Calculated properties

r²SCAN gives AgSr$_{3}$ [#123] a unit cell volume (Z = 1) of 168.2 Å³. rVV10 predicts that Hf5InN4 [Pm] has a unit cell volume (Z = 1) of 146.3 Å³. r2SCAN+U+rVV10 gives Ruddlesden–Popper Sr3Ti2O7 [I4/mmm] a unit cell volume of 307.9 Å³ and a number of formula units Z of 2. PBEsol gives CaLiAs [#129] a unit cell volume (Z = 2) of 121.3 Å³ and a volume per atom of 20.22 Å³. PET-OMat-S (machine-learned potential) gives CaBa$_{4}$Te$_{5}$ [#166] a unit cell volume (hexagonal axes) of 1261 Å³ and a number of formula units Z of 3. r²SCAN gives TaBa$_{2}$O$_{5}$ [#1] a unit cell volume of 797.8 Å³, a number of atoms in the cell of 48 and a volume per atom of 16.62 Å³. PBEsol gives TlBiS$_{2}$ (thallium bismuth disulfide) [#166] a unit cell volume (hexagonal axes) of 314.0 Å³ and a number of atoms in the cell of 12. r²SCAN gives Ta3W3Li4 [Amm2] a unit cell volume (20 atoms) of 335.3 Å³ and a volume per atom of 16.77 Å³.